Computed values

DFT-r2SCAN run on InZnV6(211) (P4/mmm) finished: work function = 3.86 eV
DFT-r2SCAN run on YWSi (P4/nmm), (001) surface finished: work function = 2.88 eV